First-principles data

| Crystal | Symmetry | Case | observed | Method | Remark | Result |
|---|---|---|---|---|---|---|
| bismuth nickel uranium oxide BiNiUO6 | No. 147 | - | - | r2SCAN+U | - | nearest neighbours (U–O) 2.03 Å; nearest neighbours (Ni–O) 2.05 Å; nearest neighbours (Bi–O) 2.14 Å |
| Li2SbSe4Tb | No. 10 | - | - | r2SCAN | - | electron density of states mass 0.58 m_e; effective density of conduction states at 300 K 1.1e+19 per cm³; distance to the next conduction band 0.60 eV; hole mass 0.32 m_e; hole density of states mass 0.40 m_e; effective density of valence states at 300 K 6.3e+18 per cm³ |
| Ti2IrGa intermetallic | No. 65 | - | - | r2SCAN | - | energy of formation -0.72 eV per atom |
| O10TeV2Zn3 | No. 14 | - | - | r2SCAN | - | electron density of states mass 4.7 m_e; effective density of conduction states at 300 K 2.6e+20 per cm³; distance to the next conduction band 0.00 eV; hole mass 4.0 m_e; hole density of states mass 3.6 m_e; effective density of valence states at 300 K 1.7e+20 per cm³ |
| Ba3SnO(110) [Pm-3m]/NbRh3(110) [Pm-3m] | - | - | - | r2SCAN+rVV10 | - | work of separation 1.76 J/m²; shortest distance across 2.76 Å; contact potential -2.59 eV |
| Ba3CaSn3 intermetallic | No. 63 | - | - | r2SCAN | - | elastic constant (C44) 19.0 GPa; elastic constant (C55) 23.7 GPa; elastic constant (C66) 18.2 GPa |
| Br2PdSe6 | No. 2 | - | - | HSE06 + spin-orbit coupling | - | undoped conductivity over relaxation time (best conducting, 900 K) 0.0012 ×10¹⁸ per Ω m s; undoped conductivity over relaxation time (second, 900 K) 0.00045 ×10¹⁸ per Ω m s; undoped conductivity over relaxation time (third, 900 K) 0.00038 ×10¹⁸ per Ω m s |
| CdAl4As4Se | R3m | Li on Cd's site | - | r2SCAN with HSE06 band edges | further charges may be stable | unpaired electrons (charge 0) 1; unpaired electrons (charge -1) 0.00 |
| MgNiPt2 intermetallic | No. 123 | - | - | r2SCAN | - | log moment slope with log volume 0.71; hydrostatic bulk modulus 181 GPa |
| Ca3Pt4Al4 intermetallic | No. 217 | - | - | r2SCAN | - | wavelength (dip in reflectance) 420 nm; reflectance (dip in reflectance) 39 % |
| Ca2AuZnSn2 intermetallic | No. 187 | - | - | r2SCAN | - | electrons per atom (filled shells, Au 5d) 9.7; band centre from the Fermi level (filled shells, Au 5d) -4.75 eV; electrons per atom (filled shells, Zn 3d) 10; band centre from the Fermi level (filled shells, Zn 3d) -7.53 eV; electrons per atom (filled shells, Sn 5s) 1.7; band centre from the Fermi level (filled shells, Sn 5s) -7.48 eV |
| NSbSc2 | No. 129 | - | - | r2SCAN | - | nearest neighbours (Sc–N) 2.06 Å; nearest neighbours (Sc–Sb) 2.97 Å |
| In3SbTe2 | No. 71 | - | - | r2SCAN | - | phonon energy below which half of the resistivity at 77 K lies 10 meV |
| cadmium telluride CdTe | No. 181 | F_Te | CdTe (F-43m): defect level below the conduction band 13.71 meV (for F, donor, Te site, tentative assignment, photoluminescence) | DD-RSH-CAM | - | transition level above valence band (+1/0) 1.13 eV; transition level below conduction band (+1/0) 0.00 eV |
| calcium vanadium oxide Ca5VO6 | No. 12 | S_O (site 1 of 2), site fraction 1/24 | - | r2SCAN+rVV10 | not the ground state | net spin moment of the cell 12 μB; largest spin moment on one atom 2.422 μB |
| Ni2O5Zn | No. 12 | - | - | r2SCAN | - | magnetisation 0.27 T; spin polarisation at Fermi level 100 % |
| francium neptunium fluoride FrNpF6 | No. 2 | - | - | r2SCAN+U | - | volume 20.1 Å³ per atom |
| potassium magnesium rhodium chloride KMgRhCl6 | No. 149 | - | - | BEEF-vdW | - | lowest optical phonon at the zone centre (negative if imaginary) 70.84 cm⁻¹ |
| AuLa2OP2 | No. 12 | (110) face, film 4.0 angstroms in thickness | - | PBEsol | - | surface energy 0.96 J/m² |
| B2CrF8 | No. 12 | - | - | r2SCAN+U+rVV10 | - | net moment 0.00 μB per atom |
| LaMoNaO6Ta | No. 4 | - | - | r2SCAN | - | energy of formation -2.86 eV per atom |
| Cu2Ga2Te3Se | C2 | - | - | r2SCAN | - | band gap's slope at 300 K (by thermal expansion) -0.13 meV/K; band gap's zero point shift (by thermal expansion) -20 meV; band gap's shift at 300 K (by thermal expansion) -44 meV |
| BBa2Cl17Zr6 | No. 87 | at T = 600 K | - | r2SCAN+rVV10 | - | lattice thermal conductivity within one 100 nm grain (a) 0.37 W/(m K); lattice thermal conductivity within one 100 nm grain (b) 0.37 W/(m K); lattice thermal conductivity within one 100 nm grain (c) 0.48 W/(m K) |
| silver magnesium selenide AgMg3Se4 | No. 221 | - | - | r2SCAN | - | elastic constant (C11) 131 GPa; elastic constant (C12) 39.2 GPa; elastic constant (C44) 36.9 GPa |
| MgCu2SiS2Se2 | Fmm2 | (110) surface, 11.0 Å film | - | BEEF-vdW | - | computed smallest direct gap 1.230 eV |
| copper zirconium sulfide Cu2ZrS3 | No. 12 | n-type conduction | - | r2SCAN + spin-orbit coupling | The undoped crystal's own electrons and holes change the coefficient by 10 μV/K or more up to 10¹⁸ per cm³ at 600 K and up to 10¹⁹ at 900 K, and the second set's often at heavier doping and lower temperature too. Those values hang on the gap, and on giving electrons and holes the same relaxation time. r2SCAN usually makes a gap too narrow | Seebeck coefficient at 600 K (doping 1e+18 per cm³) -558 μV/K; Seebeck coefficient at 600 K (doping 1e+19 per cm³) -398 μV/K; Seebeck coefficient at 600 K (doping 1e+20 per cm³) -210 μV/K; Seebeck coefficient at 600 K (doping 1e+21 per cm³) -52 μV/K |
| tungsten vanadium tin sulfide W2VSnS8 | No. 44 | (010) plane strained biaxially by -2.25%, remaining dimensions unchanged | - | PBEsol+DMFT | - | computed band gap 0.00 eV |
| calcium palladium oxide Ca4PdO6 | No. 167 | n-type conduction | - | HSE06 + spin-orbit coupling | - | Seebeck coefficient at 300 K (doping 1e+18 per cm³) -690 μV/K; Seebeck coefficient at 300 K (doping 1e+19 per cm³) -492 μV/K; Seebeck coefficient at 300 K (doping 1e+20 per cm³) -298 μV/K; Seebeck coefficient at 300 K (doping 1e+21 per cm³) -128 μV/K |
| chalcopyrite AlCuSe2 | No. 122 | F_Se, at the allowed chemical potentials that minimize its formation energy | - | r2SCAN with HSE06 band edges | - | formation energy with Fermi level in mid gap 2.21 eV |
| Mn5Ni intermetallic | No. 123 | - | - | r2SCAN | doubtful: it includes the strain energy of another functional's geometry | energy of formation 0.21 eV per atom |
| AsCs5F2S4 | No. 38 | - | - | HSE06 | - | computed band gap 3.17 eV |
| LiBa2LaTe4 | P2/m | - | - | HSE06 | - | computed least direct gap 1.55 eV; computed band gap with spin-orbit coupling 1.30 eV; computed least direct gap with spin-orbit coupling 1.30 eV |